Simulation summary

Formula; Symmetry; Theory; Result
beta-K2Hg3Ge2S8; -; r²SCAN+rVV10; "vibrational Helmholtz energy A_vib at 50 K 32 meV/atom; vibrational Helmholtz energy A_vib at 100 K 27 meV/atom; vibrational Helmholtz energy A_vib at 200 K 4 meV/atom; vibrational Helmholtz energy A_vib at 298 K -29 meV/atom; vibrational Helmholtz energy A_vib at 600 K -172 meV/atom; vibrational Helmholtz energy A_vib at 1000 K -421 meV/atom"
orthorhombic Cs2MnSnTe4 (cesium manganese tin telluride); Fddd, no. 70; r²SCAN+rVV10; "vibrational Helmholtz energy A_vib at 50 K 14 meV/atom; vibrational Helmholtz energy A_vib at 100 K 3 meV/atom; vibrational Helmholtz energy A_vib at 200 K -33 meV/atom; vibrational Helmholtz energy A_vib at 298 K -81 meV/atom; vibrational Helmholtz energy A_vib at 600 K -273 meV/atom; vibrational Helmholtz energy A_vib at 1000 K -587 meV/atom"
FeS; Cmme; r²SCAN+rVV10; "vibrational Helmholtz energy A_vib at 50 K 42 meV/atom; vibrational Helmholtz energy A_vib at 100 K 40 meV/atom; vibrational Helmholtz energy A_vib at 200 K 26 meV/atom; vibrational Helmholtz energy A_vib at 298 K 2 meV/atom; vibrational Helmholtz energy A_vib at 600 K -112 meV/atom; vibrational Helmholtz energy A_vib at 1000 K -321 meV/atom"
Na6WO6; R-3; r²SCAN; "vibrational Helmholtz energy A_vib at 50 K 58 meV/atom; vibrational Helmholtz energy A_vib at 100 K 56 meV/atom; vibrational Helmholtz energy A_vib at 200 K 47 meV/atom; vibrational Helmholtz energy A_vib at 298 K 29 meV/atom; vibrational Helmholtz energy A_vib at 600 K -63 meV/atom; vibrational Helmholtz energy A_vib at 1000 K -241 meV/atom"
Cd2Sn2Sb3P; C2; r²SCAN+rVV10; "vibrational Helmholtz energy A_vib at 50 K 23 meV/atom; vibrational Helmholtz energy A_vib at 100 K 16 meV/atom; vibrational Helmholtz energy A_vib at 200 K -11 meV/atom; vibrational Helmholtz energy A_vib at 298 K -49 meV/atom; vibrational Helmholtz energy A_vib at 600 K -209 meV/atom; vibrational Helmholtz energy A_vib at 1000 K -482 meV/atom"
tetragonal strontium orthogermanate; I4/mmm, no. 139; r²SCAN; "vibrational Helmholtz energy A_vib at 50 K 58 meV/atom; vibrational Helmholtz energy A_vib at 100 K 57 meV/atom; vibrational Helmholtz energy A_vib at 200 K 47 meV/atom; vibrational Helmholtz energy A_vib at 298 K 29 meV/atom; vibrational Helmholtz energy A_vib at 600 K -63 meV/atom; vibrational Helmholtz energy A_vib at 1000 K -242 meV/atom"
ZrPtSn; F-43m; r²SCAN; "vibrational Helmholtz energy A_vib at 50 K 27 meV/atom; vibrational Helmholtz energy A_vib at 100 K 24 meV/atom; vibrational Helmholtz energy A_vib at 200 K 3 meV/atom; vibrational Helmholtz energy A_vib at 298 K -28 meV/atom; vibrational Helmholtz energy A_vib at 600 K -167 meV/atom; vibrational Helmholtz energy A_vib at 1000 K -412 meV/atom"
triclinic hafnium titanate; P1, no. 1; r²SCAN; "vibrational Helmholtz energy A_vib at 50 K 70 meV/atom; vibrational Helmholtz energy A_vib at 100 K 68 meV/atom; vibrational Helmholtz energy A_vib at 200 K 60 meV/atom; vibrational Helmholtz energy A_vib at 298 K 45 meV/atom; vibrational Helmholtz energy A_vib at 600 K -37 meV/atom; vibrational Helmholtz energy A_vib at 1000 K -200 meV/atom"
β-cobalt tetraborate; -; r²SCAN+U; "vibrational Helmholtz energy A_vib at 50 K 122 meV/atom; vibrational Helmholtz energy A_vib at 100 K 122 meV/atom; vibrational Helmholtz energy A_vib at 200 K 119 meV/atom; vibrational Helmholtz energy A_vib at 298 K 112 meV/atom; vibrational Helmholtz energy A_vib at 600 K 66 meV/atom; vibrational Helmholtz energy A_vib at 1000 K -43 meV/atom"
orthorhombic BiCuSe2 (bismuth copper selenide); Pnma, no. 62; r²SCAN+rVV10; "vibrational Helmholtz energy A_vib at 50 K 20 meV/atom; vibrational Helmholtz energy A_vib at 100 K 13 meV/atom; vibrational Helmholtz energy A_vib at 200 K -15 meV/atom; vibrational Helmholtz energy A_vib at 298 K -55 meV/atom; vibrational Helmholtz energy A_vib at 600 K -220 meV/atom; vibrational Helmholtz energy A_vib at 1000 K -500 meV/atom"
vanthoffite (Na6Mg(SO4)4); -; r²SCAN; "vibrational Helmholtz energy A_vib at 50 K 84 meV/atom; vibrational Helmholtz energy A_vib at 100 K 82 meV/atom; vibrational Helmholtz energy A_vib at 200 K 72 meV/atom; vibrational Helmholtz energy A_vib at 298 K 55 meV/atom; vibrational Helmholtz energy A_vib at 600 K -31 meV/atom; vibrational Helmholtz energy A_vib at 1000 K -197 meV/atom"
Rb2Hf3OF12; R-3m; r²SCAN; "vibrational Helmholtz energy A_vib at 50 K 51 meV/atom; vibrational Helmholtz energy A_vib at 100 K 48 meV/atom; vibrational Helmholtz energy A_vib at 200 K 35 meV/atom; vibrational Helmholtz energy A_vib at 298 K 13 meV/atom; vibrational Helmholtz energy A_vib at 600 K -93 meV/atom; vibrational Helmholtz energy A_vib at 1000 K -290 meV/atom"
hexagonal MnNb3S6 (manganese niobium sulfide); P6322, no. 182; r²SCAN; "vibrational Helmholtz energy A_vib at 50 K 47 meV/atom; vibrational Helmholtz energy A_vib at 100 K 45 meV/atom; vibrational Helmholtz energy A_vib at 200 K 34 meV/atom; vibrational Helmholtz energy A_vib at 298 K 13 meV/atom; vibrational Helmholtz energy A_vib at 600 K -90 meV/atom; vibrational Helmholtz energy A_vib at 1000 K -285 meV/atom"
monoclinic Ba2CaCuGa2F14; C2/c, no. 15; r²SCAN; "vibrational Helmholtz energy A_vib at 50 K 48 meV/atom; vibrational Helmholtz energy A_vib at 100 K 46 meV/atom; vibrational Helmholtz energy A_vib at 200 K 33 meV/atom; vibrational Helmholtz energy A_vib at 298 K 10 meV/atom; vibrational Helmholtz energy A_vib at 600 K -97 meV/atom; vibrational Helmholtz energy A_vib at 1000 K -298 meV/atom"
NiPtS4; P2/m; r²SCAN+rVV10; "vibrational Helmholtz energy A_vib at 50 K 48 meV/atom; vibrational Helmholtz energy A_vib at 100 K 46 meV/atom; vibrational Helmholtz energy A_vib at 200 K 34 meV/atom; vibrational Helmholtz energy A_vib at 298 K 14 meV/atom; vibrational Helmholtz energy A_vib at 600 K -89 meV/atom; vibrational Helmholtz energy A_vib at 1000 K -284 meV/atom"
tetragonal Sc11Ge10 (scandium germanide); I4/mmm, no. 139; r²SCAN; "vibrational Helmholtz energy A_vib at 50 K 32 meV/atom; vibrational Helmholtz energy A_vib at 100 K 29 meV/atom; vibrational Helmholtz energy A_vib at 200 K 12 meV/atom; vibrational Helmholtz energy A_vib at 298 K -16 meV/atom; vibrational Helmholtz energy A_vib at 600 K -145 meV/atom; vibrational Helmholtz energy A_vib at 1000 K -375 meV/atom"
tetragonal GdTiGe (gadolinium titanium germanide); I4/mmm, no. 139; r²SCAN; "vibrational Helmholtz energy A_vib at 50 K 28 meV/atom; vibrational Helmholtz energy A_vib at 100 K 24 meV/atom; vibrational Helmholtz energy A_vib at 200 K 4 meV/atom; vibrational Helmholtz energy A_vib at 298 K -27 meV/atom; vibrational Helmholtz energy A_vib at 600 K -166 meV/atom; vibrational Helmholtz energy A_vib at 1000 K -410 meV/atom"
orthorhombic cobalt monogermanide; Pnma, no. 62; r²SCAN; "vibrational Helmholtz energy A_vib at 50 K 39 meV/atom; vibrational Helmholtz energy A_vib at 100 K 37 meV/atom; vibrational Helmholtz energy A_vib at 200 K 23 meV/atom; vibrational Helmholtz energy A_vib at 298 K 0.0 meV/atom; vibrational Helmholtz energy A_vib at 600 K -114 meV/atom; vibrational Helmholtz energy A_vib at 1000 K -325 meV/atom"
tetragonal AgIn3Sb2Te2; P-4m2, no. 115; r²SCAN+rVV10; "vibrational Helmholtz energy A_vib at 50 K 18 meV/atom; vibrational Helmholtz energy A_vib at 100 K 10 meV/atom; vibrational Helmholtz energy A_vib at 200 K -20 meV/atom; vibrational Helmholtz energy A_vib at 298 K -62 meV/atom; vibrational Helmholtz energy A_vib at 600 K -235 meV/atom; vibrational Helmholtz energy A_vib at 1000 K -525 meV/atom"
GdVO4; I41/amd; r²SCAN; "vibrational Helmholtz energy A_vib at 50 K 70 meV/atom; vibrational Helmholtz energy A_vib at 100 K 68 meV/atom; vibrational Helmholtz energy A_vib at 200 K 58 meV/atom; vibrational Helmholtz energy A_vib at 298 K 41 meV/atom; vibrational Helmholtz energy A_vib at 600 K -48 meV/atom; vibrational Helmholtz energy A_vib at 1000 K -221 meV/atom"
monoclinic BiGa2AlSe6 (bismuth gallium aluminum selenide); C2/c, no. 15; r²SCAN+rVV10; "vibrational Helmholtz energy A_vib at 50 K 28 meV/atom; vibrational Helmholtz energy A_vib at 100 K 22 meV/atom; vibrational Helmholtz energy A_vib at 200 K -2 meV/atom; vibrational Helmholtz energy A_vib at 298 K -37 meV/atom; vibrational Helmholtz energy A_vib at 600 K -186 meV/atom; vibrational Helmholtz energy A_vib at 1000 K -444 meV/atom"
sulvanite-type copper vanadium telluride; P-43m, no. 215; r²SCAN+rVV10; "vibrational Helmholtz energy A_vib at 50 K 27 meV/atom; vibrational Helmholtz energy A_vib at 100 K 21 meV/atom; vibrational Helmholtz energy A_vib at 200 K -1 meV/atom; vibrational Helmholtz energy A_vib at 298 K -35 meV/atom; vibrational Helmholtz energy A_vib at 600 K -183 meV/atom; vibrational Helmholtz energy A_vib at 1000 K -438 meV/atom"
K6IBr5; C2/m; r²SCAN+rVV10; "vibrational Helmholtz energy A_vib at 50 K 16 meV/atom; vibrational Helmholtz energy A_vib at 100 K 7 meV/atom; vibrational Helmholtz energy A_vib at 200 K -25 meV/atom; vibrational Helmholtz energy A_vib at 298 K -68 meV/atom; vibrational Helmholtz energy A_vib at 600 K -247 meV/atom; vibrational Helmholtz energy A_vib at 1000 K -544 meV/atom"
trigonal Na14Cd2O9 (sodium cadmium oxide); P-3, no. 147; r²SCAN; "vibrational Helmholtz energy A_vib at 50 K 45 meV/atom; vibrational Helmholtz energy A_vib at 100 K 43 meV/atom; vibrational Helmholtz energy A_vib at 200 K 30 meV/atom; vibrational Helmholtz energy A_vib at 298 K 8 meV/atom; vibrational Helmholtz energy A_vib at 600 K -100 meV/atom; vibrational Helmholtz energy A_vib at 1000 K -301 meV/atom"
monoclinic nickel pyrovanadate; P21/c, no. 14; r²SCAN+U; "vibrational Helmholtz energy A_vib at 50 K 75 meV/atom; vibrational Helmholtz energy A_vib at 100 K 74 meV/atom; vibrational Helmholtz energy A_vib at 200 K 66 meV/atom; vibrational Helmholtz energy A_vib at 298 K 52 meV/atom; vibrational Helmholtz energy A_vib at 600 K -27 meV/atom; vibrational Helmholtz energy A_vib at 1000 K -186 meV/atom"
monoclinic Mg5CdS6 (magnesium cadmium sulfide); C2/m, no. 12; r²SCAN; "vibrational Helmholtz energy A_vib at 50 K 39 meV/atom; vibrational Helmholtz energy A_vib at 100 K 37 meV/atom; vibrational Helmholtz energy A_vib at 200 K 23 meV/atom; vibrational Helmholtz energy A_vib at 298 K 0.0 meV/atom; vibrational Helmholtz energy A_vib at 600 K -114 meV/atom; vibrational Helmholtz energy A_vib at 1000 K -325 meV/atom"
orthorhombic intermetallic FeIr2; Cmcm, no. 63; r²SCAN; "vibrational Helmholtz energy A_vib at 50 K 29 meV/atom; vibrational Helmholtz energy A_vib at 100 K 25 meV/atom; vibrational Helmholtz energy A_vib at 200 K 6 meV/atom; vibrational Helmholtz energy A_vib at 298 K -24 meV/atom; vibrational Helmholtz energy A_vib at 600 K -161 meV/atom; vibrational Helmholtz energy A_vib at 1000 K -401 meV/atom"
1T-titanium disulfide; P-3m1, no. 164; r²SCAN+rVV10; "vibrational Helmholtz energy A_vib at 50 K 43 meV/atom; vibrational Helmholtz energy A_vib at 100 K 41 meV/atom; vibrational Helmholtz energy A_vib at 200 K 28 meV/atom; vibrational Helmholtz energy A_vib at 298 K 6 meV/atom"
monoclinic SrMnSi2O6; C2/c, no. 15; r²SCAN+U; "vibrational Helmholtz energy A_vib at 50 K 82 meV/atom; vibrational Helmholtz energy A_vib at 100 K 81 meV/atom; vibrational Helmholtz energy A_vib at 200 K 73 meV/atom; vibrational Helmholtz energy A_vib at 298 K 59 meV/atom; vibrational Helmholtz energy A_vib at 600 K -19 meV/atom; vibrational Helmholtz energy A_vib at 1000 K -174 meV/atom"
orthorhombic BaGeSe2; Pmc21, no. 26; r²SCAN+rVV10; "vibrational Helmholtz energy A_vib at 50 K 21 meV/atom; vibrational Helmholtz energy A_vib at 100 K 14 meV/atom; vibrational Helmholtz energy A_vib at 200 K -12 meV/atom; vibrational Helmholtz energy A_vib at 298 K -51 meV/atom; vibrational Helmholtz energy A_vib at 600 K -212 meV/atom; vibrational Helmholtz energy A_vib at 1000 K -487 meV/atom"
orthorhombic LaYGa2O6 (lanthanum yttrium gallium oxide); Pmc21, no. 26; r²SCAN; "vibrational Helmholtz energy A_vib at 50 K 61 meV/atom; vibrational Helmholtz energy A_vib at 100 K 60 meV/atom; vibrational Helmholtz energy A_vib at 200 K 50 meV/atom; vibrational Helmholtz energy A_vib at 298 K 34 meV/atom; vibrational Helmholtz energy A_vib at 600 K -55 meV/atom; vibrational Helmholtz energy A_vib at 1000 K -230 meV/atom"
beta-Y5Mg24; -; r²SCAN; "vibrational Helmholtz energy A_vib at 50 K 31 meV/atom; vibrational Helmholtz energy A_vib at 100 K 28 meV/atom; vibrational Helmholtz energy A_vib at 200 K 10 meV/atom; vibrational Helmholtz energy A_vib at 298 K -19 meV/atom; vibrational Helmholtz energy A_vib at 600 K -151 meV/atom; vibrational Helmholtz energy A_vib at 1000 K -385 meV/atom"